[DFT (r2SCAN)] Ba₄CuO₄ (space group R-3m): unit-cell volume (hexagonal axes) = 1250 Å³, number of formula units Z = 6, volume per atom = 23.15 Å³
[SCAN] B1 CaTe: unit-cell volume (Z = 4) = 259.7 Å³, volume per atom = 32.47 Å³
[r2SCAN+rVV10] cubic perovskite BaMoO3 (space group Pm-3m): unit-cell volume = 66.05 Å³, number of atoms in the cell = 5
[DFT (PBEsol)] Al₃P₂Sb (space group Cm): unit-cell volume = 553.7 Å³, number of atoms in the cell = 24
[DFT-LDA] stannite Ag₂ZnGeS₄: unit-cell volume (Z = 2) = 324.0 Å³
[r2SCAN+D4] In2PAs (space group P-4m2): unit-cell volume (4 atoms) = 107.2 Å³
[WC] Sr₄Mg₂Sb₃As (space group Cm): unit-cell volume = 645.8 Å³, number of formula units Z = 2, volume per atom = 32.29 Å³
[HSE06+D3] TcN (space group F-43m): unit-cell volume (Z = 4) = 90.88 Å³, volume per atom = 11.36 Å³
[optB86b-vdW] Hf5Sn3 (space group P63/mcm): unit-cell volume (Z = 2) = 345.4 Å³, volume per atom = 21.59 Å³
[r2SCAN+rVV10] Cs₂Bi₂O₅ (space group P1): unit-cell volume (9 atoms) = 197.4 Å³
[r2SCAN+U] CsCrCl₃ (space group C2/c): unit-cell volume (Z = 4) = 575.6 Å³, volume per atom = 28.78 Å³
[DFT-LDA] rock-salt ScSe (space group Fm-3m): unit-cell volume (8 atoms) = 152.6 Å³
[r2SCAN+U] Ba₂CoMnO₆ (space group Pmma): unit-cell volume = 269.4 Å³, number of atoms in the cell = 20, volume per atom = 13.47 Å³
[PBE+D3(BJ)] CdCl2 (space group R-3m): unit-cell volume (hexagonal axes, 9 atoms) = 225.1 Å³
[PW91] NaPt3B (space group P6/mmm): unit-cell volume (10 atoms) = 152.3 Å³
[DFT (r2SCAN)] RaMgSbH (space group P3m1): unit-cell volume (4 atoms) = 109.6 Å³